Simulation summary

HSE predicts that SrCd(CN2)2 (R-3m) has a calculated energy band gap of 3.94 eV. HSE predicts that C9H9Cl2NO (P-1) has a calculated energy band gap of 4.30 eV. HSE gives ordered CsGe0.5Si0.5 (C2/c) a calculated energy band gap of 1.99 eV. r²SCAN gives ordered Hf0.5Zr0.5O2 (P4/nmm) a calculated energy band gap of 4.00 eV. HSE predicts that half-Heusler ZrPtPb (at the lattice parameters of ZrPtSn) has a calculated energy band gap of 1.16 eV. HSE predicts that seligmannite (PbCuAsS3) has a calculated energy band gap of 1.72 eV. In the lab, it shows a band gap of 1.33 eV (295 K). r²SCAN+U+rVV10 predicts that TiGeO3 (I4/m) has a calculated energy band gap of 2.01 eV. HSE gives NiGeTe (Pmn21) a calculated energy band gap of 0.00 eV. r²SCAN gives YO3 (Cmcm) a calculated energy band gap of 0.00 eV. HSE gives TiRuNiSi3 (R3m) a calculated energy band gap of 0.00 eV. r²SCAN+rVV10 predicts that Sr3TeSe2 (Immm) has a calculated energy band gap of 2.25 eV. DD-RSH-CAM gives Al2O(P2O7) (Imm2) a calculated energy band gap of 10.76 eV. When Al2O(P2O7) (phase not stated) is measured, the optical gap is 8.1 eV.